formula  symmetry  theory  remark  result
KCrO2Cl2  P-1  r2SCAN meta-GGA  -  unit cell volume 432.5 Å³; number of atoms in the cell 18
InAlAsSb  Pmmn  PET-OMAD-S (machine-learned potential)  doubtful: it relaxed to a cell whose proportions differ from the given one's by over 8%  unit cell volume 179.0 Å³; number of atoms in the cell 8
bismuth orthoborate (BiBO3)  R-3c  r2SCAN+D4  -  unit cell volume (hexagonal axes, 30 atoms) 388.2 Å³; volume per atom 12.94 Å³
Zr4Co4AlGa  C2/m  PET-OMat-S (machine-learned potential)  -  unit cell volume 320.6 Å³; number of formula units Z 2; volume per atom 16.03 Å³
tetrataenite (FeNi)  -  DFT (PBEsol)  -  unit cell volume 21.49 Å³; number of atoms in the cell 2
AlB2-type vanadium diboride  -  PET-OMat-S (machine-learned potential)  -  unit cell volume 23.59 Å³; number of formula units Z 1
Mn5Co4Al9  C2/m  r2SCAN meta-GGA  -  unit cell volume 905.0 Å³; number of formula units Z 4
Na5Au(CO3)3  P-1  r2SCAN meta-GGA  -  unit cell volume 469.1 Å³; number of formula units Z 2; volume per atom 13.03 Å³
Co3Se2  C2  r2SCAN meta-GGA  -  unit cell volume 162.6 Å³; number of formula units Z 2; volume per atom 16.26 Å³
LaY2Ag6Al6  Fmmm  DFT (PBEsol)  -  unit cell volume (Z = 4) 1202 Å³
half-Heusler LuNiBi  -  PET-OMat-S (machine-learned potential)  -  unit cell volume 262.0 Å³; number of atoms in the cell 12; volume per atom 21.83 Å³
TaNbCN  P63mc  MS1  -  unit cell volume 88.79 Å³; number of atoms in the cell 8; volume per atom 11.10 Å³
Cu2CdHfSe4  Ama2  DFT (PBEsol)  -  unit cell volume (Z = 4) 763.9 Å³
V3OF11  P1  r2SCAN+U+rVV10  -  unit cell volume 363.6 Å³; number of formula units Z 2
Pb3Hg5S8  P3m1  PET-OMAD-S (machine-learned potential)  -  unit cell volume 453.8 Å³; number of formula units Z 1
RuRhAl2  Fm-3m  DFT (PBE)  -  unit cell volume (Z = 4) 215.5 Å³; volume per atom 13.47 Å³
elemental manganese (Mn)  Fm-3m  AM05  -  unit cell volume 41.18 Å³; number of atoms in the cell 4; volume per atom 10.29 Å³
Zr3NbC4  R-3m  r2SCAN meta-GGA  -  unit cell volume (hexagonal axes) 301.7 Å³; number of atoms in the cell 24
Ba2LaZrO6  C2/m  SCAN+rVV10  -  unit cell volume (Z = 2) 332.2 Å³
P2-sodium cobalt oxide  -  MACE-MPA-0 (machine-learned potential)  -  unit cell volume (8 atoms) 80.84 Å³
CaIr2Al2  I4/mmm  r2SCAN meta-GGA  -  unit cell volume 181.2 Å³; number of atoms in the cell 10
InB2AlSb4  R3m  GAM  -  unit cell volume (hexagonal axes) 618.2 Å³; number of atoms in the cell 24
Sn4SiGe5  Cm  HSE06 hybrid DFT  -  unit cell volume (20 atoms) 541.0 Å³
Ta2Co3Ni  R-3m  SevenNet-l3i5 (machine-learned potential)  -  unit cell volume (hexagonal axes) 228.5 Å³; number of formula units Z 3